Calculated properties

- trigonal InHfSbO6 [P-31c]: r²SCAN ⟨V_Bader⟩(In) 12.1 Å³, ⟨V_Bader⟩(Hf) 9.9 Å³, ⟨V_Bader⟩(Sb) 8.9 Å³, ⟨V_Bader⟩(O) 13.4 Å³
- KSr2BiF8 [I4/mmm]: r²SCAN ⟨V_Bader⟩(K) 17.6 Å³, ⟨V_Bader⟩(Sr) 16.6 Å³, ⟨V_Bader⟩(Bi) 16.7 Å³, ⟨V_Bader⟩(F) 15.5 Å³
- orthorhombic FrK3Se2 (francium potassium selenide) [Pmc2_1]: r²SCAN+rVV10 ⟨V_Bader⟩(Fr) 43.9 Å³, ⟨V_Bader⟩(K) 23.7 Å³, ⟨V_Bader⟩(Se) 51.1 Å³
- monoclinic TlZnGaCl4 (thallium zinc gallium chloride) [P2_1/m]: r²SCAN+rVV10 ⟨V_Bader⟩(Tl) 30.9 Å³, ⟨V_Bader⟩(Zn) 11.8 Å³, ⟨V_Bader⟩(Ga) 24.9 Å³, ⟨V_Bader⟩(Cl) 29.7 Å³
- rhombohedral intermetallic Sr2Mg3Al [R-3m]: r²SCAN ⟨V_Bader⟩(Sr) 23.3 Å³, ⟨V_Bader⟩(Mg) 25.8 Å³, ⟨V_Bader⟩(Al) 50.3 Å³
- La2NiS [Cmcm]: r²SCAN ⟨V_Bader⟩(La) 24.1 Å³, ⟨V_Bader⟩(Ni) 23.4 Å³, ⟨V_Bader⟩(S) 27.6 Å³
- CaIn5 [Immm]: r²SCAN ⟨V_Bader⟩(Ca) 15.1 Å³, ⟨V_Bader⟩(In) 28.3 Å³
- orthorhombic intermetallic La2Ni3Sn5 [Ibam]: r²SCAN ⟨V_Bader⟩(La) 23.0 Å³, ⟨V_Bader⟩(Ni) 16.8 Å³, ⟨V_Bader⟩(Sn) 24.1 Å³
- Sr2FeWO6 [P-1]: r²SCAN+U ⟨V_Bader⟩(Sr) 15.9 Å³, ⟨V_Bader⟩(Fe) 8.9 Å³, ⟨V_Bader⟩(W) 8.4 Å³, ⟨V_Bader⟩(O) 12.9 Å³
- tetragonal intermetallic Mg4Pt5In [P4/mmm]: r²SCAN ⟨V_Bader⟩(Mg) 5.1 Å³, ⟨V_Bader⟩(Pt) 24.8 Å³, ⟨V_Bader⟩(In) 14.3 Å³
- tetragonal AgPdPtF6 (silver palladium platinum fluoride) [P4_2nm]: r²SCAN ⟨V_Bader⟩(Ag) 19.3 Å³, ⟨V_Bader⟩(Pd) 18.8 Å³, ⟨V_Bader⟩(Pt) 13.4 Å³, ⟨V_Bader⟩(F) 13.8 Å³
- trigonal SrGaOsO6 (strontium gallium osmium oxide) [P312]: r²SCAN ⟨V_Bader⟩(Sr) 17.8 Å³, ⟨V_Bader⟩(Ga) 7.0 Å³, ⟨V_Bader⟩(Os) 9.5 Å³, ⟨V_Bader⟩(O) 14.6 Å³
- monoclinic Y3Al2Ge4 (yttrium aluminum germanide) [C2/m]: r²SCAN ⟨V_Bader⟩(Y) 16.3 Å³, ⟨V_Bader⟩(Al) 10.1 Å³, ⟨V_Bader⟩(Ge) 31.4 Å³
- Sc2HfRu3 [P-3m1]: r²SCAN ⟨V_Bader⟩(Sc) 9.9 Å³, ⟨V_Bader⟩(Hf) 13.2 Å³, ⟨V_Bader⟩(Ru) 21.8 Å³
- NbIrCuGa [F-43m]: r²SCAN ⟨V_Bader⟩(Nb) 12.8 Å³, ⟨V_Bader⟩(Ir) 20.9 Å³, ⟨V_Bader⟩(Cu) 12.1 Å³, ⟨V_Bader⟩(Ga) 12.6 Å³
- tetragonal intermetallic Mn3Al [I4/mmm]: r²SCAN ⟨V_Bader⟩(Mn) 14.2 Å³, ⟨V_Bader⟩(Al) 11.0 Å³
- orthorhombic intermetallic Zr4RuCu [Cmmm]: r²SCAN ⟨V_Bader⟩(Zr) 17.6 Å³, ⟨V_Bader⟩(Ru) 24.9 Å³, ⟨V_Bader⟩(Cu) 18.2 Å³
- tetragonal intermetallic Fe2IrPt [I4/mmm]: r²SCAN ⟨V_Bader⟩(Fe) 9.6 Å³, ⟨V_Bader⟩(Ir) 17.6 Å³, ⟨V_Bader⟩(Pt) 17.5 Å³
- tetragonal intermetallic Y3Pd12Ga [P4/mmm]: r²SCAN ⟨V_Bader⟩(Y) 13.2 Å³, ⟨V_Bader⟩(Pd) 17.8 Å³, ⟨V_Bader⟩(Ga) 12.2 Å³
- orthorhombic intermetallic Mg6Rh5In [Immm]: r²SCAN ⟨V_Bader⟩(Mg) 5.3 Å³, ⟨V_Bader⟩(Rh) 26.2 Å³, ⟨V_Bader⟩(In) 23.6 Å³
- triclinic Na3Ag2HP4O14 [P-1]: r²SCAN ⟨V_Bader⟩(Na) 8.7 Å³, ⟨V_Bader⟩(Ag) 17.3 Å³, ⟨V_Bader⟩(H) 1.1 Å³, ⟨V_Bader⟩(P) 2.9 Å³, ⟨V_Bader⟩(O) 16.4 Å³
- hexagonal intermetallic Pd6Cu2Ag [P-6m2]: r²SCAN ⟨V_Bader⟩(Pd) 15.6 Å³, ⟨V_Bader⟩(Cu) 11.6 Å³, ⟨V_Bader⟩(Ag) 15.0 Å³
- Zr3Co3Ga [Cmcm]: r²SCAN ⟨V_Bader⟩(Zr) 14.7 Å³, ⟨V_Bader⟩(Co) 16.9 Å³, ⟨V_Bader⟩(Ga) 16.1 Å³
- rhombohedral Na4Ce3PaTe8 (sodium cerium protactinium telluride) [R-3m]: r²SCAN+rVV10 ⟨V_Bader⟩(Na) 10.2 Å³, ⟨V_Bader⟩(Ce) 23.0 Å³, ⟨V_Bader⟩(Pa) 24.4 Å³, ⟨V_Bader⟩(Te) 49.8 Å³
- YAg3 [Pmmn]: r²SCAN ⟨V_Bader⟩(Y) 15.3 Å³, ⟨V_Bader⟩(Ag) 21.7 Å³
- monoclinic BaMn2TiSi2O10 [P2_1/m]: r²SCAN+U ⟨V_Bader⟩(Ba) 24.8 Å³, ⟨V_Bader⟩(Mn) 8.9 Å³, ⟨V_Bader⟩(Ti) 7.3 Å³, ⟨V_Bader⟩(Si) 2.7 Å³, ⟨V_Bader⟩(O) 14.7 Å³
- Ba3In2Ga2 [C2/m]: r²SCAN ⟨V_Bader⟩(Ba) 32.4 Å³, ⟨V_Bader⟩(In) 44.9 Å³, ⟨V_Bader⟩(Ga) 30.0 Å³
- monoclinic Mo3Al2GeSi3 [C2]: r²SCAN ⟨V_Bader⟩(Mo) 17.4 Å³, ⟨V_Bader⟩(Al) 6.4 Å³, ⟨V_Bader⟩(Ge) 14.5 Å³, ⟨V_Bader⟩(Si) 16.0 Å³
- tetragonal intermetallic Pd12GaBi3 [P4/mmm]: r²SCAN ⟨V_Bader⟩(Pd) 16.4 Å³, ⟨V_Bader⟩(Ga) 12.4 Å³, ⟨V_Bader⟩(Bi) 18.7 Å³
- monoclinic Li3CuNp2S6 (lithium copper neptunium sulfide) [C2/m]: r²SCAN ⟨V_Bader⟩(Li) 3.8 Å³, ⟨V_Bader⟩(Cu) 13.3 Å³, ⟨V_Bader⟩(Np) 18.5 Å³, ⟨V_Bader⟩(S) 28.6 Å³
- monoclinic Ag3GeSe2S2 [C2]: r²SCAN ⟨V_Bader⟩(Ag) 22.3 Å³, ⟨V_Bader⟩(Ge) 14.8 Å³, ⟨V_Bader⟩(Se) 29.5 Å³, ⟨V_Bader⟩(S) 25.4 Å³
- KTl3Zn2F8 [P-3m1]: r²SCAN ⟨V_Bader⟩(K) 17.8 Å³, ⟨V_Bader⟩(Tl) 30.9 Å³, ⟨V_Bader⟩(Zn) 11.1 Å³, ⟨V_Bader⟩(F) 16.3 Å³